Computed values

According to TM, potassium astatide (Fm-3m) has a cell volume V of 367.3 Å³ and a number of atoms in the cell of 8. According to DFT (r2SCAN), NaPdPS₄ (I4/mcm) has a volume of the conventional unit cell (Z = 4) of 667.8 Å³ and a volume per atom of 23.85 Å³. At the rSCAN level, Ca₃Ag₃SbPAs (P-6) shows a unit cell volume (9 atoms) of 198.3 Å³. At the HSE03 level, Ta4V4Pd (Cm) shows a unit cell volume of 279.7 Å³ and a number of formula units Z of 2. At the DFT (PBEsol) level, Na₆GeSe (P-6m2) shows a unit cell volume of 211.6 Å³ and a number of atoms in the cell of 8. According to DFT (PBEsol), RhPtGe (F-43m) has a volume of the unit cell of 188.2 Å³, a number of atoms in the cell of 12 and a volume per atom of 15.68 Å³. At the r²SCAN+rVV10 level, RbLiHfSe₃ (P2₁/m) shows a unit cell volume of 318.0 Å³ and a number of formula units Z of 2. According to DFT (PBEsol), PdAg₄Zn₅ (P4/mmm) has a unit cell volume (Z = 1) of 148.6 Å³ and a volume per atom of 14.86 Å³. According to DFT (r2SCAN), Ta₆OsRu (C2/m) has a unit-cell volume of 535.8 Å³ and a number of formula units Z of 4. At the AM05 level, antifluorite dicopper selenide shows a volume of the conventional unit cell (12 atoms) of 192.9 Å³. At the r²SCAN+SOC level, CaAuAl (P4/nmm) shows a unit cell volume (6 atoms) of 131.7 Å³. At the optB88-vdW level, WMoS4 (Amm2) shows a volume of the conventional unit cell of 222.0 Å³ and a number of atoms in the cell of 12. According to DFT (r2SCAN), CsInBr₃ (R-3) has a unit cell volume (hexagonal axes) of 1147 Å³ and a number of atoms in the cell of 30. According to WC, Zr2TiZn (P4/mmm) has a unit-cell volume (Z = 1) of 74.90 Å³. According to SevenNet-l3i5+D3(BJ) (machine-learned potential), Al2InGaO6 (R3) has a unit cell volume (hexagonal axes) of 294.6 Å³ and a number of formula units Z of 3. At the DFT (r2SCAN) level, TiSn₂ (Fddd) shows a cell volume V (48 atoms) of 1076 Å³. According to DFT (PBE), Ga2PCl (Pmn21) has a unit cell volume (8 atoms) of 169.2 Å³. At the r²SCAN+D3(BJ) level, Ge₂Sn₃S₇Se₃ (P3m1) shows a unit-cell volume of 339.4 Å³, a number of atoms in the cell of 15 and a volume per atom of 22.63 Å³. At the r²SCAN+rVV10 level, OsSb₂O₇ (Cc) shows a cell volume V of 927.2 Å³ and a number of atoms in the cell of 80. At the optB86b-vdW level, Ge8Se7S (Cc) shows a unit-cell volume of 1521 Å³, a number of atoms in the cell of 64 and a volume per atom of 23.77 Å³. At the DFT (r2SCAN) level, Ti₄BTe₂ (I4/m) shows a unit cell volume (28 atoms) of 497.8 Å³. At the rVV10 level, WMo₃S₆Te₂ (P3m1) shows a unit cell volume of 244.9 Å³ and a number of formula units Z of 1. According to DFT (PBEsol), Ga4AlAsP4 (R3m) has a unit cell volume (hexagonal axes) of 620.1 Å³ and a number of atoms in the cell of 30. At the PBEsol+D3(BJ) level, Ge₃Ga₃Sb₃SeS₂ (P31m) (remark: doubtful: it relaxed to a cell whose proportions differ from the given one's by over 8%) shows a cell volume V of 289.2 Å³ and a number of formula units Z of 1. At the DFT (PBEsol) level, La4HfZr2O12 (R-3) shows a conventional cell volume (hexagonal axes) of 765.6 Å³, a number of formula units Z of 3 and a volume per atom of 13.43 Å³. According to optB88-vdW, LiCuInAlTe₄ (I-4) has a unit cell volume (Z = 2) of 492.3 Å³. According to DFT (r2SCAN), SmCoGe (Pnma) has a cell volume (12 atoms) of 222.2 Å³. According to PBE+U, Rb₂K₄V₂O₇ (Pc) has a cell volume V (Z = 2) of 604.8 Å³. At the DFT (r2SCAN) level, CaCu₂As₂ (I4/mmm) shows a volume of the conventional unit cell of 178.3 Å³ and a number of atoms in the cell of 10. According to r²SCAN+U, dichromium pentoxide (C2/m) has a unit cell volume of 630.0 Å³ and a number of formula units Z of 6. At the DFT (r2SCAN) level, V₆NiGa (Pm-3) shows a volume of the unit cell of 103.6 Å³ and a number of formula units Z of 1. At the DFT (r2SCAN) level, Sr₂IrSiSe₆ (P-1) shows a unit cell volume of 1038 Å³ and a number of atoms in the cell of 40.